First-principles data

ThZr2Se3S3 [P31m] by r2SCAN+rVV10 -> magnetic moment per atom 0.00 μ_B/atom